DFT results

At the r²SCAN level, In and Mg on each other's sites in Heusler MgNi2In (Fm-3m) (charge: 0) shows an energy to exchange two nearby atoms of 0.51 eV.

According to r²SCAN, Mn and Rh on each other's sites in Rh3MnLa2Ge4 (P-4m2) (charge: 0) has an energy to exchange two nearby atoms of 0.19 eV.

At the r²SCAN level, Al and Mn on each other's sites in Al6Mn (Cmcm) (charge: 0) shows an energy to exchange two nearby atoms of 1.29 eV.

According to r²SCAN, Sc and Zr on each other's sites in ScZrN2 (P4/mmm) (charge: 0) has an energy to exchange two nearby atoms of 0.11 eV.

At the r²SCAN level, Al and Y on each other's sites in Y10IrAl3 (P63/mmc) (charge: 0) shows an energy to exchange two nearby atoms of 0.76 eV.

According to r²SCAN, Mn and Pd on each other's sites in Pd5Mn3 (Cmmm) (charge: 0) has an energy to exchange two nearby atoms of 0.32 eV.

According to r²SCAN, Ca and Te on each other's sites in CaCTeO5 (Pbca) (charge: 0) has an energy to exchange two nearby atoms of 2.06 eV.